Simulation summary

* Si₀.₄₆₈₇₅Ge₀.₄₀₆₂₅Sn₀.₁₂₅/Ge on Ge(001): HSE06 with spin–orbit coupling computed band gap of Ge 0.716 eV